First-principles data

Compound, Symmetry, System, Theory, Result
MgMoTeO6, P312, -, SevenNet-l3i5 (machine-learned potential), lowest optical-branch frequency at the BZ center (negative for an imaginary mode) 95.00 cm-1
ScPd₆Al₅, Cmmm, -, DFT-r2SCAN, E_form -0.91 eV/atom
β-SrCN₂, -, electrons in the conduction band, r²SCAN + spin-orbit coupling, thermoelectric power at 900 K and a carrier density of 1e+18 cm⁻³ -568 μV/K; thermoelectric power at 900 K and a carrier density of 1e+19 cm⁻³ -371 μV/K; thermoelectric power at 900 K and a carrier density of 1e+20 cm⁻³ -184 μV/K
Ni6AlGe, P4/mmm, -, DFT-r2SCAN, computed E_gap 0.00 eV
AgIn5S8, F-43m, at 600 K, DFT-r2SCAN, median heat-carrier MFP 26 nm; median v_g of heat-carrying phonons 2.1 km/s; median relaxation time of heat-carrying phonons 13 ps
Y₃Mg₃AgAl₂, P6̄2m, -, DFT-r2SCAN, C11 104 GPa; C12 32.0 GPa; C13 47.3 GPa; C33 91.6 GPa; C44 58.7 GPa
VNi₁₂Sb₃, P4/mmm, -, DFT-r2SCAN, electric field gradient (EFG) V_zz at vanadium nuclei 1.08 ×10²¹ V/m²; asymmetry parameter of the electric field gradient at V 0.00; modulus of the vanadium nuclear quadrupole coupling e²Qq/h 1.36 MHz; highest V NQR frequency 0.292 MHz
Cu₂ZrTeSeS, C2/m, -, DFT-r2SCAN, centre of the most intense infrared absorption band 283 cm-1; integrated intensity of the strongest infrared absorption band 697 km/mol; combined IR intensity of all vibrational modes 1255 km/mol; maximum polar LO phonon wavenumber 327 cm-1